DFT results

Q: What does PBEsol+DMFT give for FeCa4O5 (I4/m)?
A: The highest long-lived on-site d-electron moment in the paramagnetic (PM) phase is 3.879 Bohr magnetons and the maximum short-time (τ = 0) d-shell moment is 3.896 Bohr magnetons.

Task: estimate the PBEsol+DMFT result for In2CuCoNi2 (P3m1).
Answer: highest long-lived on-site d-electron moment in the paramagnetic (PM) phase 0.521 Bohr magnetons, maximum short-time (τ = 0) d-shell moment 1.450 Bohr magnetons and mass enhancement m*/m 1.658

Task: estimate the PBEsol+DMFT result for Ni15Fe4Mn (P4/mmm).
Answer: highest long-lived on-site d-electron moment in the paramagnetic (PM) phase 3.522 Bohr magnetons and maximum short-time (τ = 0) d-shell moment 3.686 Bohr magnetons

Q: What does PBEsol+DMFT give for a neutral Se-site vacancy (4-fold site) in Cr3Se8 (R-3) (supercell size: 33 atoms)?
A: The highest long-lived on-site d-electron moment in the paramagnetic (PM) phase is 3.585 Bohr magnetons and the maximum short-time (τ = 0) d-shell moment is 3.768 Bohr magnetons.

Q: What does PBEsol+DMFT give for a neutral Ni antisite on the Ag site in Ni2AgIO6 (R3) (supercell size: 40 atoms)?
A: The highest long-lived on-site d-electron moment in the paramagnetic (PM) phase is 1.868 Bohr magnetons and the maximum short-time (τ = 0) d-shell moment is 1.906 Bohr magnetons.

Task: estimate the PBEsol+DMFT result for PdPt6Fe5 (Cmmm).
Answer: highest long-lived on-site d-electron moment in the paramagnetic (PM) phase 2.829 Bohr magnetons and maximum short-time (τ = 0) d-shell moment 2.981 Bohr magnetons

Task: estimate the PBEsol+DMFT result for CoIr2Ru (I4/mmm).
Answer: highest long-lived on-site d-electron moment in the paramagnetic (PM) phase 0.390 Bohr magnetons, maximum short-time (τ = 0) d-shell moment 1.561 Bohr magnetons and mass enhancement m*/m 1.310

Task: estimate the PBEsol+DMFT result for the Ni2PdPt(11-20) surface (R-3m) (d_slab = 4.0 Å).
Answer: highest long-lived on-site d-electron moment in the paramagnetic (PM) phase 0.811 Bohr magnetons, maximum short-time (τ = 0) d-shell moment 1.050 Bohr magnetons and mass enhancement m*/m 3.612

Q: What does PBEsol+DMFT give for NiSnSb (R-3m)?
A: The highest long-lived on-site d-electron moment in the paramagnetic (PM) phase is 0.052 Bohr magnetons and the maximum short-time (τ = 0) d-shell moment is 0.958 Bohr magnetons.

Task: estimate the PBEsol+DMFT result for alpha-NiS (P63/mmc).
Answer: highest long-lived on-site d-electron moment in the paramagnetic (PM) phase 0.183 Bohr magnetons, maximum short-time (τ = 0) d-shell moment 1.086 Bohr magnetons and mass enhancement m*/m 1.462

Task: estimate the PBEsol+DMFT result for a neutral S-site vacancy in PtTiSTe3 (P3m1) (supercell size: 24 atoms).
Answer: highest long-lived on-site d-electron moment in the paramagnetic (PM) phase 0.490 Bohr magnetons and maximum short-time (τ = 0) d-shell moment 1.592 Bohr magnetons

Q: What does PBEsol+DMFT give for MnRh5 (P-3m1)?
A: The highest long-lived on-site d-electron moment in the paramagnetic (PM) phase is 2.955 Bohr magnetons and the maximum short-time (τ = 0) d-shell moment is 3.304 Bohr magnetons.

Q: What does PBEsol+DMFT give for CrPO4 (Cmcm) (at 15 GPa)?
A: The highest long-lived on-site d-electron moment in the paramagnetic (PM) phase is 2.931 Bohr magnetons and the maximum short-time (τ = 0) d-shell moment is 3.067 Bohr magnetons.

Task: estimate the PBEsol+DMFT result for the GaFeGe(010) surface (Fddd) (d_slab = 4.3 Å).
Answer: highest long-lived on-site d-electron moment in the paramagnetic (PM) phase 1.753 Bohr magnetons, maximum short-time (τ = 0) d-shell moment 2.287 Bohr magnetons and mass enhancement m*/m 3.798

Task: estimate the PBEsol+DMFT result for VS2 (R3m) (under 0.5 GPa).
Answer: highest long-lived on-site d-electron moment in the paramagnetic (PM) phase 0.459 Bohr magnetons, maximum short-time (τ = 0) d-shell moment 1.804 Bohr magnetons and mass enhancement m*/m 1.467

Q: What does PBEsol+DMFT give for SnRh2Ba (P63/mmc)?
A: The highest long-lived on-site d-electron moment in the paramagnetic (PM) phase is 0.074 Bohr magnetons, the maximum short-time (τ = 0) d-shell moment is 1.103 Bohr magnetons and the mass enhancement m*/m is 1.155.

Task: estimate the PBEsol+DMFT result for MnKSb (P4/nmm).
Answer: highest long-lived on-site d-electron moment in the paramagnetic (PM) phase 4.666 Bohr magnetons and maximum short-time (τ = 0) d-shell moment 4.703 Bohr magnetons

Task: estimate the PBEsol+DMFT result for Ni2RhFe (P4/mmm).
Answer: highest long-lived on-site d-electron moment in the paramagnetic (PM) phase 2.572 Bohr magnetons and maximum short-time (τ = 0) d-shell moment 2.805 Bohr magnetons

Q: What does PBEsol+DMFT give for AuPtRh2Mg4 (R-3m) (biaxially strained by +1% in the (0001) plane)?
A: The highest long-lived on-site d-electron moment in the paramagnetic (PM) phase is 0.027 Bohr magnetons, the maximum short-time (τ = 0) d-shell moment is 0.962 Bohr magnetons and the mass enhancement m*/m is 1.046.

Task: estimate the PBEsol+DMFT result for CoFe5 (P2/m).
Answer: highest long-lived on-site d-electron moment in the paramagnetic (PM) phase 2.143 Bohr magnetons and maximum short-time (τ = 0) d-shell moment 2.532 Bohr magnetons

Task: estimate the PBEsol+DMFT result for the Ni2FeNb(100) surface (I4/mmm) (d_slab = 3.6 Å).
Answer: highest long-lived on-site d-electron moment in the paramagnetic (PM) phase 0.938 Bohr magnetons, maximum short-time (τ = 0) d-shell moment 2.045 Bohr magnetons and mass enhancement m*/m 1.779

Q: What does PBEsol+DMFT give for Mo4N3 (I4/mmm)?
A: The highest long-lived on-site d-electron moment in the paramagnetic (PM) phase is 0.215 Bohr magnetons, the maximum short-time (τ = 0) d-shell moment is 1.732 Bohr magnetons and the mass enhancement m*/m is 1.198.

Q: What does PBEsol+DMFT give for MgMnPbF6 (P312)?
A: The highest long-lived on-site d-electron moment in the paramagnetic (PM) phase is 4.912 Bohr magnetons and the maximum short-time (τ = 0) d-shell moment is 4.921 Bohr magnetons.

Task: estimate the PBEsol+DMFT result for AlGaFe (I4mm).
Answer: highest long-lived on-site d-electron moment in the paramagnetic (PM) phase 0.202 Bohr magnetons, maximum short-time (τ = 0) d-shell moment 1.629 Bohr magnetons and mass enhancement m*/m 1.496